[mBEEF] W₂VS₃Se₃ in Cm: DOS within ~0.2 eV of EF = 0.372 states/eV per atom
[r²SCAN] La₂Mg₃Ni₂Ga in Cm: average Bader volume per La atom = 25.6 Å³, average Bader volume per Mg atom = 9.8 Å³, average Bader volume per Ni atom = 29.8 Å³, average Bader volume per Ga atom = 25.8 Å³
[HISS] Cd₃HgSb₄P₄ in R3m: calculated band gap Eg = 0.00 eV
[r²SCAN] NbPd6Au in P4/mmm, (001) surface, ending in PdAu over 2 Pd and, on the other side, ending in 2 Pd over NbPd: average surface energy = 1.42 J m-2, mean direction-averaged surface stress (tensile positive) = 1.4 N/m
[r2SCAN+U] LuFePoO6 in P-31c: mean Bader effective charge QB of Lu = 2.31 e, mean Bader effective charge QB of Fe = 1.94 e, mean Bader effective charge QB of Po = 3.02 e, mean Bader effective charge QB of O = -1.21 e
[r2SCAN+rVV10 with HSE06 band edges] AgBi₂Se₃Cl in P2₁/m, Sr_Ag: (0/+) charge transition level above the VBM = 1.10 eV, (0/+) charge transition level below the CBM = 0.00 eV
[r2SCAN+rVV10] Sr₄SnTe₅ in I4, T = 300 K: heat-carrier mean free path (median) = 20 nm, median group velocity vg of the heat carriers = 1.6 km s⁻¹, κ-weighted median phonon relaxation time = 11 ps
[r²SCAN] ScHf₃ in Pmm2: perceptual lightness L* = 79, a* = -6, CIELAB b* (+ yellow, − blue) = 1, C*ab = 6
[HSE06] Zr₃C in Immm (remark: without LO-TO splitting): highest optical phonon frequency at Γ = 593 cm^-1
[r2SCAN+rVV10] RuAl(110)/HfO₂(210) (polar orthorhombic hafnia type): film–substrate separation = 1.76 Å
[r²SCAN] Hf₂Ni₂InSb in I4̄2d (remark: signs depend on the cell's orientation): d14 coefficient = 0.9 pC/N, d36 coefficient = 0.7 pC/N
[r2SCAN+U] K₃Fe₂O₄ in Fdd2: electron effective mass me* along the b direction = 1.0 m0, electron effective mass along a = 1.1 m0, electron effective mass along c = 1.1 m0
[r²SCAN] Sc₃Co₂Cu in P4/mmm: real relative permittivity (n² − k²) at 633 nm = 3.8, ε2 at 633 nm = 14
[PBEsol+DMFT] TaNbP4 in P1: largest local d moment surviving at long times in the paramagnet = 0.059 μB, instantaneous d-shell moment (maximum over sites) = 1.695 μB, mass enhancement m*/m = 1.024
[r2SCAN+rVV10] Ta₂O₅(100) on a SnO₂(101) substrate: work of separation = 3.35 J m-2, smallest cross-interface atomic separation = 2.07 Å, dipole-induced potential shift at the interface = 0.0919 eV
[PBEsol] AlBP₂ in P3m1, 3 GPa (remark: without LO-TO splitting): highest optical phonon frequency at Γ = 710 cm^-1
[r2SCAN shifted to the HSE06 gap] RaAgF₄ in I4/mcm: long-wavelength index of refraction = 1.60, high-frequency relative permittivity = 2.55, optical constant n at 589 nm = 1.63, long-wavelength refractive-index anisotropy = 0.058, Δn(589 nm) = 0.075, Abbe number Vd = 21
[HSE06] Zn₄MnS₅ (010) in Cm, outermost layer Zn₄MnS₅, subsurface Zn₄MnS₅, from the bulk band edges: surface ionization energy = 6.68 eV
[r²SCAN] LaAg₄Zn₂ in I4/mmm: perceptual lightness L* = 84, a* = -1, CIELAB b* (+ yellow, − blue) = 8, C*ab = 8
[r²SCAN] crystalline RuZn–a-HfO₂ interface, with 7 interfacial O atoms per nm² (remark: a learned potential made the glass; this method failed its lab check): EWF = 5.101 eV
[r2SCAN+rVV10] HgCd2Se3 in Cc: electron mass 18° off the ab-plane normal = 0.057 m0, electron effective mass perpendicular to that direction = 0.058 m0
[r²SCAN] YTa₃V₂Fe₁₂ in I4̄m2: G-modulus = 77 GPa, Young's modulus = 195 GPa
[vdW-DF2] 1T-HfTe2 in P-3m1: volume per atom = 35.2 A^3/atom
[r2SCAN + spin-orbit coupling] Mg3ZnPo4 in P-43m: SOC-induced valence-band spin splitting = 0.00 meV, spin-splitting energy ΔE (CB) = 0.00 meV